r²SCAN+rVV10 predicts that amorphous As41Ge28Se31 (remark: a learned potential made the glass) has a harmonic cV at 500 K of 0.323 J/(g K) and a harmonic cV at 600 K of 0.325 J/(g K).
r2SCAN meta-GGA predicts that AlInMnS4 (I-4) has a ratio of bulk to shear moduli (K/G) of 1.91, a longitudinal wave velocity of 4.47 km/s, a transverse sound velocity of 2.48 km/s, a mean sound velocity vm of 2.76 km/s, a Debye temperature TD of 289 K and a minimum lattice thermal conductivity of 0.65 W/(m K).
r²SCAN+rVV10 predicts that CuTe(001) [Pmmn] on top of MnAl(001) [P4/mmm] has an interfacial work of separation of 1.56 J/m2, a minimum distance across the interface d_min of 2.65 angstrom and a work function difference (CuTe minus MnAl) of 0.76 eV.
r²SCAN with HSE06 band edges gives antisite tungsten on the magnesium sublattice (W_Mg) in WMg3N4 (Pmn21) (4b lattice site, (x, y, z) = (0.25, 0.33, 0.5), growth limit where this defect forms most easily) a formation energy (charge -2, Fermi level at VBM) of 13.26 eV and a formation energy (charge -3, Fermi level at VBM) of 18.37 eV.
r²SCAN+rVV10 shifted to the HSE06 gap predicts that CsRbNbI6 (C2) has a computed onset–gap separation (E_onset − E_gap) of 0.13 eV, a direct-transition absorption onset at α = 10 × 10⁴ cm⁻¹ of 2.22 eV, an α at 589 nm (direct transitions only) of 2.3 per μm and an ideal solar cell efficiency for a 0.5 μm thick absorber with direct absorption only of 24.3 %.
r2SCAN meta-GGA predicts that a neutral vacancy on the oxygen sublattice (V_O) in CdZnC2O6 (R-3) (oxygen-rich environment) has a defect formation energy of 4.6 eV.
r²SCAN+rVV10 gives TiBa4As4 (P42/nmc) a DOS effective mass md* of the conduction band of 0.99 m_0, a CB effective density of states at room temperature of 2.5e+19 cm^-3, a spacing of the two lowest CBs of 0.05 eV, a mh of 0.82 m_0, a hole DOS mass mdh of 1.5 m_0 and a Nv at room temperature of 4.7e+19 cm^-3.
r²SCAN+rVV10 gives Se60Ge35As5 glass (remark: a learned potential made the glass) a mass density (ρ) of 4.31 g/cc.
r2SCAN meta-GGA gives CuNi2Co (P4/mmm) a reflectivity at 450 nm of 59 %, a reflectivity at 550 nm of 66 %, a reflectivity at 633 nm of 72 % and a reflectivity at 650 nm of 72 %.
r2SCAN meta-GGA gives GaIr7 (Fm-3m) a calculated density of 20.72 g/cc, a mean nearest-neighbour distance of 2.717 angstrom, a cell parameter a of 7.684 angstrom and an avg. NN distance at the Ir site (12 neighbors) of 2.717 angstrom.
r²SCAN+U gives CrInMnO4 (Imma) (for T = 600 K) a lattice contribution to the thermal conductivity of 9.7 W/(m K), a kL (no isotope scattering) of 9.8 W/(m K), a phonon thermal conductivity for a grain size of 100 nm of 5.4 W/(m K), a thermal diffusivity of the lattice of 3.0 mm²/s, a constant-volume volumetric heat capacity ρc_v of 3.23 MJ/(m³ K) and a heat-capacity-weighted relative anharmonic linewidth (% of phonon frequency) of 2.3.
r²SCAN+rVV10 predicts that F-43m AlAs(110) on I-42d CuInS2(110), fit 3 has an interfacial work of separation of 0.750 J/m2, a minimum distance across the interface d_min of 2.27 angstrom and a potential step due to the interface dipole of -0.103 eV.